First-principles data

| Formula | Space group | Theory | Theoretical band gap [eV] |
|---|---|---|---|
| lead mercury fluoride (PbHgF4) | I4/mcm, #140 | HSE06 | 3.39 |